DFT results

| Compound | Space group | Functional | Result |
|---|---|---|---|
| Ti2ZrO6 | P42/mnm, #136 | DFT-PBE | unit cell volume 205.7 Å³; number of formula units Z 2; volume per atom 11.43 Å³ |
| PbGeSeO6 | P312, #149 | DFT-r2SCAN | volume of the conventional unit cell (9 atoms) 115.7 Å³ |
| AuY3 | Cmcm, #63 | DFT-r2SCAN | unit-cell volume 459.8 Å³; number of formula units Z 4 |
| YRu2Si2 | I4/mmm | DFT-r2SCAN | unit-cell volume 166.0 Å³; number of formula units Z 2 |
| Hf3Te2S2Br4 | C2/m | r²SCAN+rVV10 | unit cell volume 641.1 Å³; number of atoms in the cell 22 |
| Ni2La5Ge | I4/mcm, #140 | DFT-r2SCAN | cell volume V 852.2 Å³; number of formula units Z 4; volume per atom 26.63 Å³ |
| titanium trisulfide | P21/m, #11 | vdW-DF2 | conventional cell volume 166.2 Å³; number of formula units Z 2 |
| ZnBe3O3S | Pm, #6 | AM05 | unit cell volume 80.06 Å³; number of formula units Z 1; volume per atom 10.01 Å³ |
| In2Cd4ZnS8 | I-4m2, #119 | PET-OMAD-S (machine-learned potential) | volume of the unit cell 721.4 Å³; number of formula units Z 2 |
| SnSi6C7 | Imm2 | PET-OMat-S (machine-learned potential) | cell volume 313.5 Å³; number of atoms in the cell 28; volume per atom 11.20 Å³ |
| HfZrTi2O8 | C222 | DFT (LDA) | volume of the conventional unit cell 297.7 Å³; number of formula units Z 2 |
| Sc4SbS2 | Cmcm, #63 | r²SCAN+rVV10 | unit-cell volume (28 atoms) 566.2 Å³ |
| indium(I) chloride | Fm-3m, #225 | optB86b-vdW | unit cell volume 255.6 Å³; number of formula units Z 4 |
| W7Nb | P4/mmm, #123 | SevenNet-0 (machine-learned potential) | unit cell volume 131.2 Å³; number of atoms in the cell 8; volume per atom 16.40 Å³ |
| rutile-type tungsten dioxide | - | PET-OMAD-S (machine-learned potential) | cell volume 65.87 Å³; number of atoms in the cell 6; volume per atom 10.98 Å³ |
| GaCu3Mn2 | P63/mmc, #194 | DFT-PBE | conventional cell volume 160.9 Å³; number of atoms in the cell 12 |
| BiCa4As | I4mm, #107 | DFT-PBEsol | volume of the unit cell 351.9 Å³; number of formula units Z 2 |
| BeCs4As2 | R-3m, #166 | DFT-r2SCAN | conventional cell volume (hexagonal axes) 912.8 Å³; number of atoms in the cell 21 |
| NaICl | P1 | DFT-r2SCAN | cell volume 195.9 Å³; number of atoms in the cell 6 |
| BeRu2 | Fddd, #70 | DFT (LDA) | unit-cell volume (Z = 16) 533.3 Å³; volume per atom 11.11 Å³ |
| Hf2BiLiO6 | P4/mmm, #123 | SevenNet-0+D3(BJ) (machine-learned potential) | unit-cell volume 135.2 Å³; number of formula units Z 1 |
| nickel | Im-3m, #229 | CHGNet 0.3.0 (machine-learned potential) | cell volume (2 atoms) 21.61 Å³ |
| Pb2Si3C5 | C2 | DFT-PBEsol | conventional cell volume (Z = 2) 262.2 Å³ |
| Cd4As2Br3 | Pa-3, #205 | PBE0 | unit cell volume 2120 Å³; number of formula units Z 8 |